First-principles data

Formula & Space group & experimental value & Functional & Result \\
\hline
Zr2AgZn6 & P6/mmm & - & GGA-PBEsol & elastic stiffness coefficient c$_{33}$ 148.5 GPa; elastic stiffness coefficient c$_{44}$ 48.26 GPa; Poisson's ratio (Hill) 0.292; isotropic aggregate V$_P$ 4.744 km s⁻¹; shear sound speed (polycrystalline) 2.570 km s⁻¹; Θ$_D$ (elastic) 339.0 K \\
YAlO$_3$ & Pnma & - & r²SCAN0 & elastic stiffness coefficient c$_{33}$ 412 GPa; elastic stiffness coefficient c$_{44}$ 157 GPa; elastic stiffness coefficient c$_{66}$ 181 GPa \\
AlB2-type HfB2 & P6/mmm & - & r²SCANh & elastic stiffness coefficient c$_{33}$ 471 GPa; elastic stiffness coefficient c$_{44}$ 277 GPa; elastic stiffness coefficient c$_{66}$ 287 GPa \\
spinel Sn$_3$N$_4$ & Fd-3m & - & revPBE & elastic stiffness coefficient c$_{33}$ 231 GPa; elastic stiffness coefficient c$_{44}$ 121 GPa; elastic stiffness coefficient c$_{66}$ 121 GPa \\
Ca$_2$LaS$_3$ & P-3m1 & - & HSE06 & elastic stiffness coefficient c$_{33}$ 111.9 GPa; elastic stiffness coefficient c$_{44}$ 54.02 GPa; Poisson's ratio (Hill) 0.238; isotropic aggregate V$_P$ 5.817 km s⁻¹; shear sound speed (polycrystalline) 3.412 km s⁻¹; Θ$_D$ (elastic) 391.7 K \\
wolframite-type InTaO$_4$ & - & - & rev-vdW-DF2 & elastic stiffness coefficient c$_{33}$ 288 GPa; elastic stiffness coefficient c$_{44}$ 74.4 GPa; elastic stiffness coefficient c$_{66}$ 70.2 GPa \\
LiI & Fm-3m & C44 = 14 GPa (rocksalt, 298 K, room-temperature data) & LDA & elastic stiffness coefficient c$_{33}$ 48.7 GPa; elastic stiffness coefficient c$_{44}$ 16.9 GPa; elastic stiffness coefficient c$_{66}$ 16.9 GPa \\
B1 BaSe & - & - & r²SCAN0 & elastic stiffness coefficient c$_{33}$ 90.3 GPa; elastic stiffness coefficient c$_{44}$ 17.1 GPa; elastic stiffness coefficient c$_{66}$ 17.1 GPa \\
K2BeO2 & I4/mmm & - & GGA-PBEsol & elastic stiffness coefficient c$_{33}$ 90.84 GPa; elastic stiffness coefficient c$_{44}$ 7.62 GPa; Poisson's ratio (Hill) 0.321; isotropic aggregate V$_P$ 4.956 km s⁻¹; shear sound speed (polycrystalline) 2.547 km s⁻¹; Θ$_D$ (elastic) 324.5 K \\
rhombohedral perovskite BiAlO$_3$ & - & - & r²SCAN & elastic stiffness coefficient c$_{33}$ 247.7 GPa; elastic stiffness coefficient c$_{44}$ 61.81 GPa; Poisson's ratio (Hill) 0.266; isotropic aggregate V$_P$ 5.346 km s⁻¹; shear sound speed (polycrystalline) 3.021 km s⁻¹; Θ$_D$ (elastic) 448.6 K \\
Ni$_2$Si & Pnma & - & r²SCANh & elastic stiffness coefficient c$_{33}$ 383 GPa; elastic stiffness coefficient c$_{44}$ 70.1 GPa; elastic stiffness coefficient c$_{66}$ 93.7 GPa \\
Zn$_2$STe & P3m1 & - & GGA-PBEsol & elastic stiffness coefficient c$_{33}$ 122.5 GPa; elastic stiffness coefficient c$_{44}$ 21.65 GPa; Poisson's ratio (Hill) 0.305; isotropic aggregate V$_P$ 4.321 km s⁻¹; shear sound speed (polycrystalline) 2.287 km s⁻¹; Θ$_D$ (elastic) 265.9 K \\